GaSi3C3N in #6, Br in an interstitial position (Br_{i}); DFT-r2SCAN; relaxation volume of one Br interstitial: 23.7 Å³; change in the cell's net magnetic moment due to a single bromine interstitial: 1 μ_B